Calculated properties

r²SCAN gives the carbon interstitial in TbNi4In [#216] (remark: 4f moments left out) a net spin moment change of the simulation cell after inserting one carbon atom of 0.39 μB.